Calculated properties

| Crystal | Space group | Case | Method | Result |
|---|---|---|---|---|
| scheelite-type BaWO4 | I4_1/a | geometry: r2SCAN | G0W0 from PBE | calculated band gap 7.12 eV |
| AuAlS2 | C2 | - | r²SCAN | NN Al–S separation 2.27 Å; NN Au–S separation 2.31 Å |
| La6In2Sb | P-62m | - | r²SCAN | mean atoms-in-molecules (AIM) charge on La 0.93 e; mean atoms-in-molecules (AIM) charge on In -1.81 e; mean atoms-in-molecules (AIM) charge on Sb -1.94 e |
| BiTa3O9 | P2_1/m | electrons as charge carriers | r2SCAN + SOC | S at carrier concentration 1e+18 cm⁻³ and T = 600 K -750 μV K⁻¹; S at carrier concentration 1e+19 cm⁻³ and T = 600 K -552 μV K⁻¹; S at carrier concentration 1e+20 cm⁻³ and T = 600 K -355 μV K⁻¹; S at carrier concentration 1e+21 cm⁻³ and T = 600 K -168 μV K⁻¹ |
| In3VO7 | Cmcm | - | r2SCAN + SOC | undoped Seebeck coefficient α at 900 K (scattering rate ∝ DOS) -674 μV K⁻¹ |
| Ti5Ir | Cmmm | - | PET-OMAD-S (machine-learned potential) | ΔHf -0.37 eV per atom |
| spinel HgIn2S4 | - | - | PBE0 | ΔHf -0.60 eV per atom |
| Ti2Ni2AlBi | I-42d | Sn atom occupying a Bi lattice site | r2SCAN with HSE06 band edges | acceptor level (−/0) above Ev 0.03 eV; acceptor level (−/0) below Ec 0.64 eV |